Calculated properties

hexagonal PtBa (space group #194) was studied in DFT-PBEsol, where its unit cell volume equals 116.4 Å³, its number of atoms in the cell equals 4 and its volume per atom equals 29.11 Å³.
Within CHGNet 0.3.0 (machine-learned potential), orthorhombic WSi3O8 (space group #21) is found to have a unit cell volume of 239.6 Å³ and a number of formula units Z of 2.